{"compound": "Cs₂KYCl₆", "space_group": "#14", "method": "r2SCAN+rVV10", "quadrupole coupling size (K) [MHz]": 0.265, "highest NQR line (K) [MHz]": 0.146, "field gradient Vzz (Y) [×10²¹ V/m²]": 0.30, "field gradient's asymmetry (Y)": 0.79}
{"compound": "MoPt₆Ni₅", "space_group": "#71", "method": "DFT (PBEsol)", "energy of formation [eV/atom]": -0.17}
{"compound": "ZrPdCuAl", "space_group": "P-6m2", "method": "r2SCAN meta-GGA", "electrons per atom (filled shells, Zr 4d)": 3.0, "band centre from the Fermi level (filled shells, Zr 4d) [eV]": -2.32, "electrons per atom (filled shells, Pd 4d)": 9.2, "band centre from the Fermi level (filled shells, Pd 4d) [eV]": -3.90, "electrons per atom (filled shells, Cu 3d)": 9.7, "band centre from the Fermi level (filled shells, Cu 3d) [eV]": -3.51}
{"compound": "Ti₄CrZn₃", "space_group": "#123", "method": "r2SCAN meta-GGA", "field gradient Vzz (Cr) [×10²¹ V/m²]": 3.59, "field gradient's asymmetry (Cr)": 0.00, "quadrupole coupling size (Cr) [MHz]": 13.0, "highest NQR line (Cr) [MHz]": 6.51}
{"compound": "cubic boron nitride", "system": "+3% shear deformation between [110] and [001]", "method": "r2SCAN meta-GGA", "energy relative to the unstrained cell [meV/atom]": 7.713, "shear stress [GPa]": 13.97}
{"compound": "tantalum nitride (101̄0) (P6̄m2) on a tetragonal CuBS₂(110) substrate", "method": "r2SCAN+rVV10", "shortest distance across [Å]": 1.48, "interface dipole [eV]": 0.20}
{"compound": "germanium/Ge₀.₂₅Si₀.₇₅, (001) orientation, at the in-plane lattice constant of Ge", "method": "HSE06 + spin-orbit coupling", "electron barrier from the first layer into the second [eV]": -0.575, "hole barrier from the first layer into the second [eV]": 0.396, "calculated first layer's gap [eV]": 0.716, "calculated second layer's gap [eV]": 0.537}
{"compound": "SrIn₅", "space_group": "#65", "method": "r2SCAN meta-GGA", "elastic constant (C44) [GPa]": 14.5, "elastic constant (C55) [GPa]": 15.8, "elastic constant (C66) [GPa]": 24.5}
{"compound": "TaNb₂Mo₂W₆", "space_group": "#8", "method": "MACE-MPA-0 (machine-learned potential)", "volume [Å³/atom]": 16.5}
{"compound": "chalcopyrite copper gallium sulfide", "system": "S antisite on the Ga site", "method": "r2SCAN with HSE06 band edges", "unpaired electrons (charge +1)": 0.00, "unpaired electrons (charge 0)": 1, "unpaired electrons (charge -1)": 0.00, "unpaired electrons (charge -2)": 1, "unpaired electrons (charge -3)": 0.00}
{"compound": "Ba₆NiPd₂", "space_group": "#12", "method": "r2SCAN+rVV10", "layer thickness between outermost nuclei [Å]": 3.36, "layer spacing in the crystal [Å]": 7.34, "shortest contact between layers [Å]": 4.71}
{"compound": "Na₂VSiO₄(CO₃)", "space_group": "#11", "method": "r2SCAN+U", "electron density of states mass [m_e]": 7.5, "effective density of conduction states at 300 K [per cm³]": 5.2e+20, "distance to the next conduction band of its spin [eV]": 0.00, "distance to the conduction bottom of the other spin [eV]": 0.75, "hole mass [m_e]": 5.0, "hole density of states mass [m_e]": 4.0}